Calculated properties

When the (100) facet of La₃Co₂Si₂N₃ [I4/mmm, #139] (3.8 Å slab) is calculated with r²SCAN (remark: doubtful), the density of states within about 0.2 eV of the Fermi energy is 0.459 states/eV per atom. We ran r²SCAN on V₃Cr₇ [C2/m, #12] and found that its Bader partial charge averaged over V sites is 0.46 e and its Bader partial charge averaged over Cr sites is -0.20 e. We ran HSE06 on the (0001) facet of glaserite tripotassium sodium disulfate (terminated by a half layer of Na, with K beneath, from the bulk band edges) and found that its surface electron affinity is -1.87 eV. When a two-dimensional structure of GeBiSbTe₄ (+1.2% in-plane biaxial strain) is calculated with GGA-PBEsol, the E_strain is 1.899 meV atom⁻¹ and the mean in-plane stress (σxx + σyy)/2 (negative in compression) is 1.265 N/m.